Computed values

Within vdW-DF2, ZnGa3Al4 [Imm2, #44] is found to have a density of states within about 0.2 eV of the Fermi level of 0.350 states/eV per atom. IrRu4Ag [P3m1] (on the lattice of IrCo4Ag) was studied in PBEsol+SOC, where its density of states within about 0.2 eV of the Fermi level equals 0.761 states/eV per atom. Within r²SCAN+D3(BJ)+SOC, MoReS3Se [P3m1] is found to have a density of states within about 0.2 eV of the Fermi level of 0.477 states/eV per atom. PtGaGe [F-43m] was studied in optB86b-vdW, where its density of states within about 0.2 eV of the Fermi level equals 0.332 states/eV per atom and its mean Fermi velocity equals 9.124 10⁵ m/s.